Compound	Symmetry	Method	Unit cell volume [Å³]	Number of formula units Z
Ir2Ni5Cr2	#2	r2SCAN	106.9	1